Computed values

TM gives Mn1 O6 S1 Sr1 (space group P312, No. 149) a unit cell volume (9 atoms) of 105.9 Å³ and a volume per atom of 11.76 Å³. DFT (r2SCAN) gives Co1 Nb4 Ni1 (space group P4/mcc, No. 124) a unit cell volume of 186.0 Å³ and a number of formula units Z of 2. r2SCAN+U gives LaCrUO6 (space group P-31c) a unit cell volume (Z = 2) of 259.4 Å³ and a volume per atom of 14.41 Å³. vdW-DF2 predicts that Ga3 P2 Sb1 (space group P3m1, No. 156) has a unit cell volume of 157.2 Å³ and a number of atoms in the cell of 6. DFT (r2SCAN) gives ScTaAu8 (space group P4/m) a unit cell volume of 174.6 Å³, a number of formula units Z of 1 and a volume per atom of 17.46 Å³. DFT (r2SCAN) gives Mn1 Na3 Pu2 S6 (space group C2/m, No. 12) a unit cell volume (Z = 2) of 533.3 Å³. DFT (r2SCAN) gives SrLa8Co2 (space group C2/m) a unit cell volume (Z = 2) of 732.8 Å³ and a volume per atom of 33.31 Å³. PET-OMAD-S (machine-learned potential) gives IrRhAu4Zn10 (space group Cmmm) a unit cell volume (Z = 2) of 458.8 Å³. DFT (LDA) predicts that Mo1 Ni5 (space group P-62m, No. 189) has a unit cell volume of 64.79 Å³ and a number of formula units Z of 1. DFT (r2SCAN) gives CdZn2OTe2 (space group Imm2) a unit cell volume (12 atoms) of 280.6 Å³. DFT (r2SCAN) gives As3 Ga3 Y10 (space group P-62m, No. 189) a unit cell volume (16 atoms) of 403.0 Å³. hybrid DFT (HSE06) gives Ag3 Cs1 Se2 (space group P-3m1, No. 164) a unit cell volume (6 atoms) of 216.7 Å³.